Simulation summary

RhPtScMg (F-43m, cubic) was studied in r2SCAN, where its cell volume (16 atoms) equals 256.0 Å³.
Ga3Sn2 (R-3m) was studied in HSE06, where its cell volume (hexagonal axes) equals 342.8 Å³, its number of formula units Z equals 3 and its volume per atom equals 22.85 Å³.
Within HSE06+D3, TlGaO2(OH)2 (Pnma) is found to have a cell volume of 303.4 Å³ and a number of atoms in the cell of 32.
Within PBEsol, Ag4Ru5 (I4/mmm) is found to have a cell volume (Z = 2) of 265.3 Å³ and a volume per atom of 14.74 Å³.
Within HSE06, SnPb2SrTe3S (Pm, monoclinic) is found to have a cell volume (Z = 1) of 268.2 Å³ and a volume per atom of 33.52 Å³.
Within r2SCAN, MoCaF6 (R-3m, rhombohedral) is found to have a cell volume (hexagonal axes) of 305.1 Å³ and a number of formula units Z of 3.
Within r2SCAN, LiBeVO4 (I-4) is found to have a cell volume (Z = 2) of 154.0 Å³.
Within PBE, SnGeSi6 (R3m) is found to have a cell volume (hexagonal axes, 24 atoms) of 539.0 Å³ and a volume per atom of 22.46 Å³.